Calculated properties

[HSE06] Ba2Au2BiAs (space group P-6m2): theoretical band gap = 0.0 eV